Computed values

SiSnO4 in P-4m2, no. 115
functional: WC
conventional cell volume: 63.04 Å³
number of atoms in the cell: 6